DFT results

CsInTe2 in I-4m2 / DFT (PBEsol) / unit cell volume: 311.6 Å³ / number of formula units Z: 2
Zr3RhAl3Sn2 in P-62m, No. 189 / PET-OMat-S (machine-learned potential) / unit cell volume (9 atoms): 176.7 Å³
Zr2Al3 in Fdd2, No. 43 / DFT (r2SCAN) / cell volume: 744.8 Å³ / number of atoms in the cell: 40
Fe2VAl in P4/mmm / DFT (r2SCAN) / volume of the conventional unit cell (Z = 1): 45.36 Å³
Sc2Ir2B in Pmc21, No. 26 / DFT (r2SCAN) / unit cell volume: 1178 Å³ / number of atoms in the cell: 80
ordered MgSn0.5Si0.5O3 in R3, No. 146 / vdW-DF2 / cell volume V (hexagonal axes): 319.0 Å³ / number of atoms in the cell: 30 / volume per atom: 10.63 Å³
CdHgSSe in P3m1, No. 156 / Stillinger-Weber (force field) / cell volume: 105.5 Å³ / number of formula units Z: 1
FeNiGa2 in P4/mmm, No. 123 / DFT (r2SCAN) / cell volume V (Z = 1): 47.24 Å³ / volume per atom: 11.81 Å³
alpha-quartz silica / Tersoff (force field) / cell volume (Z = 3): 123.6 Å³
Cd2MgZnSe4 in P2221 / PBE+D3 / volume of the conventional unit cell: 427.7 Å³ / number of formula units Z: 2 / volume per atom: 26.73 Å³
CaSc2Ni3 in P4/mmm, No. 123 / DFT (r2SCAN) / cell volume V: 101.4 Å³ / number of formula units Z: 1
Fe3Al in Fm-3m / MACE-MPA-0 (machine-learned potential) / conventional cell volume (Z = 4): 193.0 Å³ / volume per atom: 12.06 Å³
full-Heusler Co2FeSi / DFT (PBE) / unit-cell volume (16 atoms): 177.4 Å³
BiGaO3 in R3c, No. 161 / DFT (PBEsol) / cell volume (hexagonal axes, 30 atoms): 361.1 Å³
PdAuO2 in R-3m, No. 166 / DFT (r2SCAN) / volume of the unit cell (hexagonal axes, Z = 3): 172.3 Å³
CsRbMg3SiAs4 in P2, No. 3 / DFT (PBEsol) / unit cell volume (10 atoms): 270.5 Å³
NaLi2AgIn2Ga2S8 in C2, No. 5 / PET-OMAD-S (machine-learned potential) / conventional cell volume: 717.0 Å³ / number of atoms in the cell: 32 / volume per atom: 22.41 Å³
ordered Hf0.5Ti0.5SiO4 in Imm2, No. 44 / DFT (r2SCAN) / cell volume: 230.7 Å³ / number of atoms in the cell: 24
BaZn2AlGe in I4mm, No. 107 / DFT (r2SCAN) / volume of the conventional unit cell: 219.9 Å³ / number of atoms in the cell: 10
Ag2SnCl4 in Fmm2 / r2SCAN+rVV10 / conventional cell volume: 667.5 Å³ / number of atoms in the cell: 28
CaIrPtSi2 in P4/nmm / PET-OMAD-S (machine-learned potential) / volume of the conventional unit cell: 167.3 Å³ / number of atoms in the cell: 10
CaC12 in P6/mmm, No. 191 / r2SCAN+D3(BJ) / unit cell volume (Z = 1): 122.2 Å³
ordered BeZnS0.5Te1.5 in Pmm2, No. 25 / DFT (PBEsol) / volume of the conventional unit cell (8 atoms): 181.6 Å³
Sr3GeO5 in P4/ncc / hybrid DFT (HSE06) / conventional cell volume: 574.6 Å³ / number of formula units Z: 4 / volume per atom: 15.96 Å³
Mn3Cu2O5 in R-3m, No. 166 / DFT (PBE) / volume of the unit cell (hexagonal axes): 311.3 Å³ / number of atoms in the cell: 30
TiCoB3 in Cmcm, No. 63 / PET-OMat-S (machine-learned potential) / volume of the conventional unit cell: 165.1 Å³ / number of atoms in the cell: 20
ZrTiSi2 in Pmmn / DFT (PBEsol) / cell volume: 129.6 Å³ / number of atoms in the cell: 8
Nb2WMoC4 in Cm, No. 8 / r2SCAN+SOC / cell volume: 175.4 Å³ / number of formula units Z: 2 / volume per atom: 10.96 Å³
SnGe2SiO8 in P2/m / DFT (PBEsol) / cell volume (12 atoms): 116.1 Å³ / volume per atom: 9.675 Å³
U2TcC2 in I4/mmm / DFT (r2SCAN) / conventional cell volume: 149.6 Å³ / number of formula units Z: 2 / volume per atom: 14.96 Å³
Ca3ScZr2As6 in C2/m, No. 12 / DFT (r2SCAN) / unit-cell volume: 556.6 Å³ / number of atoms in the cell: 24
Ta4As3P5 in P1, No. 1 / DFT (PBEsol) / unit-cell volume: 196.5 Å³ / number of formula units Z: 1 / volume per atom: 16.38 Å³